First-principles data

Sn2MnZnO6 in R3 | r2SCAN | unit cell volume (hexagonal axes, 30 atoms) 351.3 Å³ | volume per atom 11.71 Å³
PtMo3Se8 in R-3 | MACE-MPA-0 (machine-learned potential) | unit-cell volume (hexagonal axes, Z = 3) 696.6 Å³ | volume per atom 19.35 Å³
Fe5Co8Ga3 in Pm-3m | r2SCAN | unit-cell volume (Z = 1) 182.6 Å³
KZr3O2N2 in P63mc | r2SCAN | unit cell volume 209.8 Å³ | number of atoms in the cell 16
TlAgGeH6 in P312 | PBEsol | unit cell volume 108.1 Å³ | number of formula units Z 1
MnCuF4 in Pc | r²SCAN+U | unit cell volume (Z = 2) 138.8 Å³
wurtzite zinc telluride in P63mc | PBEsol | unit cell volume 111.8 Å³ | number of formula units Z 2 | volume per atom 27.94 Å³
SnLiAs in P3m1 | vdW-DF-C09 | unit cell volume 71.29 Å³ | number of atoms in the cell 3
Cu3La4Ge in Pmm2 | PBEsol | volume of the conventional unit cell 192.8 Å³ | number of formula units Z 1
Ti8Sb in I4/mmm | r2SCAN | volume of the conventional unit cell (Z = 2) 317.0 Å³
Al2WO6 in P42/mnm | r2SCAN | unit cell volume 173.2 Å³ | number of formula units Z 2
Be4B (tetraberyllium boride) in P4/nmm | BLYP | unit cell volume (10 atoms) 79.00 Å³